First-principles data

CaMg$_{28}$Cr$_2$VO$_{32}$ (No. 42); HSE06; unit cell volume (256 atoms): 2445 Å³
hexagonal graphite (C); rev-vdW-DF2; volume of the conventional unit cell: 34.80 Å³; number of atoms in the cell: 4